Calculated properties

Task: estimate the HSE result for InAl4P3Sb2 (space group R3m).
Answer: unit-cell volume (hexagonal axes) 745.4 Å³ and number of atoms in the cell 30

Task: estimate the r²SCAN result for D022 TiAl3 (space group I4/mmm).
Answer: unit-cell volume 125.3 Å³, number of atoms in the cell 8 and volume per atom 15.66 Å³

Q: What does r²SCAN give for Sr4Zn (space group I4/mmm)?
A: The unit-cell volume (Z = 2) is 446.6 Å³ and the volume per atom is 44.66 Å³.

Q: What does LDA give for barium tungsten oxide (space group I41/amd)?
A: The unit-cell volume is 441.6 Å³, the number of formula units Z is 4 and the volume per atom is 18.40 Å³.

Task: estimate the GGA-PBEsol result for AgIn2NiSb2 (space group F222) (remark: doubtful: it relaxed to a cell whose proportions differ from the given one's by over 8%).
Answer: unit-cell volume (24 atoms) 495.4 Å³

Q: What does GGA-PBEsol give for BiTiO3 (space group P4mm)?
A: The unit-cell volume is 62.56 Å³, the number of formula units Z is 1 and the volume per atom is 12.51 Å³.

Q: What does EAM (force field) give for gold (space group R-3m)?
A: The unit-cell volume (hexagonal axes, 9 atoms) is 153.1 Å³.

Task: estimate the GGA-PBE result for SrPbCl4 (space group R-3m).
Answer: unit-cell volume (hexagonal axes, Z = 3) 526.0 Å³

Q: What does r²SCAN give for plumbous oxide (space group Imm2)?
A: The unit-cell volume is 239.9 Å³ and the number of atoms in the cell is 12.

Q: What does GGA-PBE give for B2 PtTi (space group Pm-3m)?
A: The unit-cell volume (2 atoms) is 32.09 Å³.

Q: What does PET-OMAD-S (machine-learned potential) give for SrYAgSe3 (space group Cmcm)?
A: The unit-cell volume (Z = 4) is 590.3 Å³.

Q: What does GGA-PBEsol give for GeSi3 (space group C2/m)?
A: The unit-cell volume (16 atoms) is 332.2 Å³.

Task: estimate the SevenNet-0 (machine-learned potential) result for In2Ga2N3As (space group P3m1).
Answer: unit-cell volume 134.3 Å³ and number of atoms in the cell 8

Q: What does r²SCAN give for Y2Pt6Si (space group C2/m)?
A: The unit-cell volume (18 atoms) is 317.9 Å³ and the volume per atom is 17.66 Å³.

Q: What does r²SCAN give for Sc4Ni3Ga (space group R-3m)?
A: The unit-cell volume (hexagonal axes) is 392.6 Å³, the number of atoms in the cell is 24 and the volume per atom is 16.36 Å³.

Q: What does GGA-PBE give for CrCoB8 (space group C2/m)?
A: The unit-cell volume (20 atoms) is 148.7 Å³.

Q: What does r2SCAN+rVV10 give for ZnScInSe4 (space group C2/c)?
A: The unit-cell volume is 1444 Å³ and the number of atoms in the cell is 56.

Q: What does PW91 give for fcc nickel?
A: The unit-cell volume is 43.57 Å³ and the number of atoms in the cell is 4.

Q: What does r2SCAN+rVV10 give for Ba2SrSn2As4 (space group C2/m)?
A: The unit-cell volume is 551.3 Å³ and the number of formula units Z is 2.

Q: What does GGA-PBEsol give for SnSiO4 (space group Cmmm)?
A: The unit-cell volume is 119.4 Å³, the number of atoms in the cell is 12 and the volume per atom is 9.953 Å³.

Q: What does r²SCAN give for NiGaAs (space group F-43m)?
A: The unit-cell volume (12 atoms) is 183.4 Å³.

Q: What does r²SCAN give for GaSnF5 (space group C2/c)?
A: The unit-cell volume is 391.7 Å³, the number of formula units Z is 4 and the volume per atom is 13.99 Å³.

Q: What does r2SCAN+D3(BJ) give for InB7P6As2 (space group P3m1)?
A: The unit-cell volume is 216.8 Å³ and the number of atoms in the cell is 16.

Q: What does r2SCAN+rVV10 give for Ag2CdSnSe4 (space group Pm)?
A: The unit-cell volume is 221.6 Å³, the number of formula units Z is 1 and the volume per atom is 27.70 Å³.

Task: estimate the optB88-vdW result for InSb2S4Cl (space group C2/m).
Answer: unit-cell volume (32 atoms) 793.9 Å³ and volume per atom 24.81 Å³

Task: estimate the GGA-PBEsol result for Mg2SbPO6 (space group Cmcm).
Answer: unit-cell volume 485.8 Å³, number of atoms in the cell 40 and volume per atom 12.14 Å³

Task: estimate the r2SCAN+rVV10 result for layered monoclinic germanium(IV) selenide.
Answer: unit-cell volume 1411 Å³, number of formula units Z 16 and volume per atom 29.40 Å³

Q: What does r²SCAN give for NbPdGeSi (space group Pmn21)?
A: The unit-cell volume is 131.6 Å³, the number of formula units Z is 2 and the volume per atom is 16.45 Å³.

Task: estimate the GGA-PBEsol result for Ga2AlAsP2 (space group C2).
Answer: unit-cell volume (12 atoms) 200.9 Å³

Q: What does GGA-PBE give for InAlO3 (space group R3c)?
A: The unit-cell volume (hexagonal axes) is 316.2 Å³ and the number of formula units Z is 6.

Q: What does revPBE give for B2 thallium monobromide?
A: The unit-cell volume (2 atoms) is 71.94 Å³.

Task: estimate the LDA result for Ga4Se3Te3 (space group Cm).
Answer: unit-cell volume 483.1 Å³ and number of formula units Z 2